Computed values

compound, space group, case, theory, real part of the film's complex refractive index at 248 nm, thin-film extinction coefficient (k) at λ = 248 nm
Ag2MgIn4Te4Se4, #111, "gap: HSE06, wavelength: 248, period: 100, width: 30, height: 150", "r2SCAN+D4 with the gap of HSE06, with independent particles", 2.89, 1.48
HfZrAu6, #25, "gap: HSE06, wavelength: 248, period: 100, width: 30, height: 150", "r2SCAN, with independent particles", 2.54, 2.56